First-principles data

DFT (r2SCAN) run on In12O28PdV3 (space group P1) finished: unit-cell volume = 523.6 Å³, number of formula units Z = 1
MACE-MPA-0 (machine-learned potential) run on La6Sc2SO (space group Fm-3m) finished: unit-cell volume = 1198 Å³, number of atoms in the cell = 40
DFT-PBE run on Ti4TaMo2Al9 (space group Pmmm) finished: unit-cell volume = 254.0 Å³, number of atoms in the cell = 16
r2SCAN+U run on FeO (space group Ama2) finished: unit-cell volume = 80.80 Å³, number of atoms in the cell = 8, volume per atom = 10.10 Å³
DFT-PBEsol run on Pt6GaAl (space group P4/mmm) finished: unit-cell volume (8 atoms) = 117.0 Å³
r2SCAN+rVV10 run on Rb3Cu3As2 (space group R-3m) finished: unit-cell volume (hexagonal axes) = 632.2 Å³, number of atoms in the cell = 24
DFT (r2SCAN) run on Li2Cu2HfS4 (space group C2/m) finished: unit-cell volume (Z = 2) = 304.9 Å³, volume per atom = 16.94 Å³
r2SCAN+U run on CuGe2O6Zn (space group C2/c) finished: unit-cell volume (Z = 4) = 452.4 Å³
PET-MAD-S 1.6 (machine-learned potential) run on CGe4Si4Sn (space group R3m) finished: unit-cell volume (hexagonal axes) = 611.5 Å³, number of formula units Z = 3
r2SCAN+D4 run on Br4OW (space group I4) finished: unit-cell volume = 322.8 Å³, number of formula units Z = 2, volume per atom = 26.90 Å³
HSE06+D3 run on ZrTiSnS6 (space group R3) finished: unit-cell volume (hexagonal axes, Z = 3) = 599.8 Å³, volume per atom = 22.21 Å³
DFT-PBE run on IrO6W (space group P4/mmm) finished: unit-cell volume = 109.1 Å³, number of atoms in the cell = 8
MACE-MPA-0 (machine-learned potential) run on RhCoAl2 (space group P4/mmm) finished: unit-cell volume (4 atoms) = 50.39 Å³
PET-MAD-S 1.6+D3(BJ) (machine-learned potential) run on AlGaP2 (space group P3m1) finished: unit-cell volume = 80.57 Å³, number of formula units Z = 1
DFT (r2SCAN) run on A-type Lu2O3 finished: unit-cell volume = 63.39 Å³, number of atoms in the cell = 5, volume per atom = 12.68 Å³
DFT (r2SCAN) run on AlBiO6Te (space group P-6c2) finished: unit-cell volume (18 atoms) = 225.2 Å³, volume per atom = 12.51 Å³
DFT-PBEsol run on BCMn4 (space group I422) finished: unit-cell volume (Z = 2) = 100.0 Å³
DFT (r2SCAN) run on Cu2Ni3Ru (space group P3m1) (remark: doubtful) finished: unit-cell volume = 69.06 Å³, number of formula units Z = 1, volume per atom = 11.51 Å³
DFT-PBEsol run on KLiO4S (space group F-43m) finished: unit-cell volume (28 atoms) = 450.4 Å³, volume per atom = 16.09 Å³
PET-MAD-S 1.6 (machine-learned potential) run on AsCu3S4 (space group Fmm2) finished: unit-cell volume = 581.3 Å³, number of atoms in the cell = 32
PET-MAD-S 1.6+D3(BJ) (machine-learned potential) run on NaLi3Te2 (space group P-4m2) finished: unit-cell volume (6 atoms) = 146.6 Å³
hybrid DFT (HSE06) run on CuI (space group P-3m1) finished: unit-cell volume (Z = 2) = 121.6 Å³
PET-MAD-S 1.6 (machine-learned potential) run on Ba2CuH6 (space group Cmce) finished: unit-cell volume = 482.6 Å³, number of atoms in the cell = 36, volume per atom = 13.41 Å³
CAM-B3LYP run on Cs2I3Br (space group Cm) finished: unit-cell volume = 710.2 Å³, number of formula units Z = 2
DFT (r2SCAN) run on ordered MoGe0.125Si1.875 (space group P4mm) finished: unit-cell volume (24 atoms) = 323.0 Å³
hybrid DFT (HSE06) run on BaClPSr (space group R3m) finished: unit-cell volume (hexagonal axes, 12 atoms) = 395.0 Å³
r2SCAN+U run on Ba3Ni2O9Os (space group R3m) finished: unit-cell volume (hexagonal axes) = 612.0 Å³, number of formula units Z = 3
PET-MAD-S 1.6 (machine-learned potential) run on Al4Cd3PtSr2 (space group P-4m2) finished: unit-cell volume (Z = 1) = 228.7 Å³
r2SCAN+rVV10 run on Sc2TiPt3 (space group Immm) finished: unit-cell volume (12 atoms) = 208.3 Å³
PET-OMAD-S (machine-learned potential) run on CdMg5S5Se (space group P3m1) finished: unit-cell volume (Z = 1) = 281.8 Å³
BEEF-vdW run on CuSSe2SnY (space group Cc) finished: unit-cell volume = 590.4 Å³, number of formula units Z = 4
r2SCAN+rVV10 run on Mo2N6Pd2V5 (space group P3m1) finished: unit-cell volume = 149.1 Å³, number of formula units Z = 1